clinoatacamite (Cu2(OH)3Cl)
functional: DFT (r2SCAN)
total magnetic moment: 0.00 μB per formula unit

Y5Hg3 (space group P63/mcm)
functional: r2SCAN+rVV10
remark: the magnetic order is undecided
total magnetic moment: 0.91 μB per formula unit

tetragonal TmCu2Si2 (space group I4/mmm)
functional: DFT (r2SCAN)
remark: 4f moments left out
total magnetic moment: 0.00 μB per formula unit

orthorhombic K7LiSc8Cl16F16 (space group Fmm2)
functional: DFT (r2SCAN)
total magnetic moment: 0.00 μB per formula unit

monoclinic Li2CrO3 (space group C2/c)
functional: r2SCAN+U
total magnetic moment: 0.00 μB per formula unit

Pt5Cu4 (space group I4/mmm)
functional: DFT (r2SCAN)
total magnetic moment: 0.00 μB per formula unit

cubic Ta4Co (space group P213)
functional: DFT-PBE
total magnetic moment: 0.00 μB per formula unit

Cu4Hg8Ga3TaS16 (space group I-4)
functional: DFT (r2SCAN)
total magnetic moment: 0.00 μB per formula unit

Ba4RuO6 (space group R-3c)
functional: DFT (r2SCAN)
total magnetic moment: 0.00 μB per formula unit

orthorhombic CdFeTa2O7 (space group Ima2)
functional: PBE+U
total magnetic moment: 0.00 μB per formula unit

Ba2UCoO6 (space group Fm-3m)
functional: PBEsol+SOC
remark: other calculations of this phase find no net moment
total magnetic moment: 2.98 μB per formula unit

tetragonal Ce2CuO4 (space group I4/mmm)
functional: DFT (r2SCAN)
remark: another spin order may be lower
total magnetic moment: 1.42 μB per formula unit

tetragonal Cs4Te2Cl3 (space group I4/mmm)
functional: r2SCAN+rVV10
total magnetic moment: 0.00 μB per formula unit

orthorhombic TcCdB4 (space group Pbam)
functional: DFT (r2SCAN)
total magnetic moment: 0.00 μB per formula unit

TlCdCrF6 (space group P312)
functional: hybrid DFT (HSE06)
remark: another spin order may be lower
total magnetic moment: 3.00 μB per formula unit

Co2AgCu3 (space group Pm)
functional: DFT (LDA)
remark: another spin order may be lower
total magnetic moment: 2.85 μB per formula unit

monoclinic (H3O)2(N2O5)(NO3)2 (space group C2)
functional: r2SCAN+rVV10
total magnetic moment: 0.00 μB per formula unit

orthorhombic UIrSi (space group Pnma)
functional: DFT-PBEsol
remark: the magnetic order is undecided
total magnetic moment: 0.00 μB per formula unit

trigonal BiGeSbO6 (space group P312)
functional: DFT (r2SCAN)
total magnetic moment: 0.00 μB per formula unit

hexagonal AsP (space group P63mc)
functional: r2SCAN+D4
total magnetic moment: 0.00 μB per formula unit

W3ReSe8 (space group P-6m2)
functional: optB86b-vdW
total magnetic moment: 0.00 μB per formula unit

tetragonal Na7Fe3O4S4 (space group P-4)
functional: DFT (r2SCAN)
total magnetic moment: 0.00 μB per formula unit

hexagonal BaCdSi (space group P63/mmc)
functional: DFT (r2SCAN)
total magnetic moment: 0.00 μB per formula unit

MnV2O4 (space group Fd-3m)
functional: SCAN
total magnetic moment: 1.00 μB per formula unit

MgGa2Ge2O8 (space group P-1)
functional: DFT (r2SCAN)
total magnetic moment: 0.00 μB per formula unit

monoclinic Sr2(CN2)Cl2 (space group C2/m)
functional: DFT-PBE
total magnetic moment: 0.00 μB per formula unit

orthorhombic Fe7Pd (space group Pmmm)
functional: vdW-DF-C09
remark: another spin order may be lower
total magnetic moment: 17.51 μB per formula unit

tetragonal MgGa2GeN4 (space group I-42m)
functional: r2SCAN+rVV10
total magnetic moment: 0.00 μB per formula unit

monoclinic BaSrCuSi2O7 (space group P21)
functional: AM05+U
remark: another spin order may be lower
total magnetic moment: 1.00 μB per formula unit

monoclinic FeTaTeSe2 (space group Pm)
functional: MS-B86bl
remark: not the ground state
total magnetic moment: 2.80 μB per formula unit

Tl2HfCl6 (space group Fm-3m)
functional: DFT (r2SCAN)
total magnetic moment: 0.00 μB per formula unit

trigonal Co6NiGe4 (space group P3m1)
functional: DFT-PBEsol
remark: another spin order may be lower
total magnetic moment: 2.94 μB per formula unit